Simulation summary

## BaZn6Al2 [P4/mmm]
r2SCAN results
E_form: -0.12 eV atom⁻¹